Crystal & Symmetry & Method & Result \\
\hline
Ba2(O2)(OH)2 & P21/c & r2SCAN meta-GGA & volume of the unit cell (16 atoms) 230.1 Å³ \\
monoclinic BiSbTe$_{3}$ & Cm & PBE+D3(BJ) & volume of the unit cell (Z = 2) 325.4 Å³; volume per atom 32.54 Å³ \\